Computed values

Calculations on monoclinic HgCdO2 (100) on an orthorhombic ScAlN2 (010) [wurtzite (10-10)] substrate with r²SCAN+rVV10 with HSE06 band edges yield a valence offset (film less substrate) of -1.08 eV and a conduction offset (film less substrate) of -3.44 eV.
Calculations on Sn3(PO4)P (space group P3) with r²SCAN+rVV10 yield a mass that the first step gives off as O2 of 13.3 %.
With r²SCAN+rVV10 with HSE06 band edges, we obtain for an indium-on-silver antisite defect in ordered AgInSe1.5S0.5 (space group C2) (in the growth limit that most favours this defect) (remark: further charges may be stable) a formation energy with Fermi level at valence band top (charge +2) of -0.51 eV, a formation energy with Fermi level at valence band top (charge +1) of 0.61 eV and a formation energy with Fermi level at valence band top (charge 0) of 1.76 eV.
Calculations on Hg3MoF6 (space group C2/m) with r²SCAN+U+rVV10 yield a computed band gap with spin-orbit coupling of 0.00 eV.
Calculations on In2Se2S (space group I4_1md) with DFT-HSE06 yield an electronic permittivity of 4.78, a refractive index of 2.19, a birefringence of 0.037, a reflectance below the gap of 0.138 and an electronic polarisability of 21.9 Å³ per formula unit.
With r²SCAN+rVV10 shifted to the HSE06 gap, we obtain for CsPmGeBr6 (space group P312) (remark: 4f levels left out) an onset of direct absorption at 1 per μm of 4.28 eV, a computed onset above band gap of 0.02 eV, an onset of direct absorption at 10 per μm of 4.33 eV, a direct absorption at 589 nm of 0.00 per μm and an efficiency of an ideal solar cell 0.5 μm thick by direct absorption of 0.0 %.
Calculations on the (100) Ba3SnO5 surface (space group I4/mcm) with DFT-r2SCAN (remark: perhaps lowered by a distortion) yield a surface energy of 0.59 J/m².
Calculations on the (210) surface of CsK2As (space group Fm-3m) with r²SCAN+rVV10 (remark: perhaps lowered by a distortion) yield a surface energy of 0.39 J/m².